| Crystal | Symmetry | Theory | Remark | Result |
|---|---|---|---|---|
| KAgF₂ | Pmma | PBEsol | - | cell volume V 128.5 Å³; number of formula units Z 2; volume per atom 16.07 Å³ |
| TaNbRu₃ | Cmcm | r2SCAN | - | unit cell volume (Z = 4) 313.2 Å³ |
| SrScAgTe₃ | Cmcm | r2SCAN | - | volume of the unit cell (Z = 4) 707.5 Å³ |
| Cd₃ZnTe₄ | I4̄2m | HSE06+D3 | - | unit cell volume 509.6 Å³; number of formula units Z 2 |
| PdAg₂Au | F4̄3m | r2SCAN | - | conventional cell volume 268.5 Å³; number of atoms in the cell 16 |
| Nb₃V₃Sb₂ | R32 | r2SCAN | - | cell volume V (hexagonal axes, Z = 3) 400.6 Å³; volume per atom 16.69 Å³ |
| BeZn₄S₄Se | R3m | r2SCAN | - | unit cell volume (hexagonal axes) 575.6 Å³; number of atoms in the cell 30; volume per atom 19.19 Å³ |
| GaBN₂ | R3m | PET-OMAD-S (machine-learned potential) | - | unit-cell volume (hexagonal axes, Z = 3) 102.8 Å³; volume per atom 8.570 Å³ |
| CoAg | R3̄m | EAM (force field) | - | cell volume (hexagonal axes) 85.78 Å³; number of atoms in the cell 6; volume per atom 14.30 Å³ |
| Fe3PdB2 | Fmm2 | SevenNet-l3i5 (machine-learned potential) | - | volume of the unit cell (24 atoms) 236.1 Å³ |
| perovskite KNiF₃ | - | BEEF-vdW | - | conventional cell volume (5 atoms) 69.50 Å³ |
| CsRb₃Pt₂H₄ | Amm2 | BEEF-vdW | - | cell volume 519.6 Å³; number of atoms in the cell 20 |
| C₃Te₈ | P1̄ | r²SCAN+D3(BJ) | - | volume of the unit cell 648.7 Å³; number of atoms in the cell 22 |
| CaNbF₆ | R3̄m | HSE06 | - | cell volume V (hexagonal axes) 455.3 Å³; number of atoms in the cell 24; volume per atom 18.97 Å³ |
| RhSbS | P2₁3 | PBEsol | - | volume of the conventional unit cell (12 atoms) 217.7 Å³ |
| LaFeBi | Pnma | PBE | - | volume of the conventional unit cell 299.5 Å³; number of atoms in the cell 12 |
| In₄Bi | C2/m | r²SCAN+rVV10 | - | conventional cell volume (10 atoms) 275.7 Å³ |
| TiV₃C₂As₂ | Cm | PET-OMat-S (machine-learned potential) | - | unit cell volume 196.3 Å³; number of formula units Z 2; volume per atom 12.27 Å³ |
| Ba₂(PO₄)I | Pbcm | r²SCAN+rVV10 | - | unit cell volume 629.1 Å³; number of formula units Z 4 |
| Fe₂Pd₃Pt₃ | Fmm2 | PBE | - | unit cell volume (32 atoms) 472.0 Å³ |
| CsCl-type RhAl | - | PBEsol | - | unit cell volume (Z = 1) 26.33 Å³; volume per atom 13.17 Å³ |
| chalcopyrite CdGeAs₂ | - | PBEsol | - | cell volume (16 atoms) 399.5 Å³ |
| TiNbGe | P3m1 | PET-MAD-S 1.6 (machine-learned potential) | doubtful: it relaxed to a cell whose proportions differ from the given one's by over 8% | cell volume V 52.54 Å³; number of formula units Z 1 |
| Bi₂Sn₃Se₆ | R3̄m | r²SCAN+rVV10 | - | unit cell volume (hexagonal axes, 33 atoms) 919.4 Å³ |
| Ca₂Cu₂ZnO₂S₂ | I4/mmm | MACE-MPA-0 (machine-learned potential) | - | unit-cell volume (18 atoms) 266.7 Å³ |
| Co₂NiGe₆ | P3̄m1 | PET-OMat-S (machine-learned potential) | - | unit-cell volume (Z = 1) 136.7 Å³ |
| PtPdNi4 | F-43m | mBEEF | doubtful: the cell isn't fully relaxed | unit-cell volume 286.2 Å³; number of atoms in the cell 24 |
| Nd2LuOs2 | Immm | r2SCAN | - | volume of the unit cell 242.7 Å³; number of formula units Z 2 |
| MgCdHgZnO₄ | Cm | PBEsol+D3(BJ) | - | volume of the unit cell (16 atoms) 221.2 Å³ |
| rutile SnO2 | P42/mnm | r²SCANh | - | volume of the conventional unit cell 71.70 Å³; number of atoms in the cell 6 |
| SiO2 | Ima2 | PBEsol | - | cell volume V (Z = 8) 437.0 Å³ |
| face-centered cubic Ti | - | PBEsol | - | cell volume 66.82 Å³; number of atoms in the cell 4 |